When LiSbS [P2₁/m] is calculated with rev-vdW-DF2, the unit cell volume (Z = 2) is 138.9 Å³. When CrPdAgAu [Pmmm] is calculated with r2SCAN, the unit cell volume (4 atoms) is 64.69 Å³. When NbVAu₂Al₂ [C2/m] is calculated with PBEsol, the unit cell volume (Z = 2) is 189.4 Å³ and the volume per atom is 15.79 Å³. We ran PBE+D3 on Ba₂SmInSe₅ [Cmc2₁] and found that its unit cell volume is 1066 Å³ and its number of formula units Z is 4. When Mg₃Ge₂O₅(OH)₄ [P31m] is calculated with r2SCAN, the unit cell volume (18 atoms) is 189.9 Å³ and the volume per atom is 10.55 Å³. When Co₂PdPt [P2₁/m] is calculated with MACE-MPA-0 (machine-learned potential), the unit cell volume (8 atoms) is 108.2 Å³. When B2 NiGa [Pm3̄m] is calculated with r2SCAN, the unit cell volume (2 atoms) is 23.84 Å³ and the volume per atom is 11.92 Å³. When full-Heusler MnCo₂Sb is calculated with r2SCAN, the unit cell volume is 213.1 Å³ and the number of formula units Z is 4. We ran PBE on MgCd₂ZnTe₄ [Cm] and found that its unit cell volume is 545.0 Å³ and its number of formula units Z is 2. We ran PBE+D3(BJ) on ZnSnN₂ (zinc tin nitride) [R3m] and found that its unit cell volume (hexagonal axes) is 167.4 Å³, its number of formula units Z is 3 and its volume per atom is 13.95 Å³. We ran HSE06 on ordered Mg₀.₂₅Zn₀.₇₅S [I4̄2m] and found that its unit cell volume is 329.8 Å³ and its number of atoms in the cell is 16. When Mg₂SnGeN₄ [Pc] is calculated with PBE, the unit cell volume is 210.8 Å³, the number of formula units Z is 2 and the volume per atom is 13.17 Å³. We ran PBE+D3(BJ) on 3R-niobium diselenide and found that its unit cell volume (hexagonal axes, Z = 3) is 188.6 Å³. We ran r2SCAN+U on Cs₂RbCoF₆ [Fm3̄m] and found that its unit cell volume is 774.0 Å³ and its number of formula units Z is 4. We ran r2SCAN+U on Ag₃Ni₂F₇ [C2/m] and found that its unit cell volume is 313.7 Å³ and its number of atoms in the cell is 24. We ran r2SCAN on C (carbon) [Fd3̄m] and found that its unit cell volume is 45.21 Å³ and its number of atoms in the cell is 8.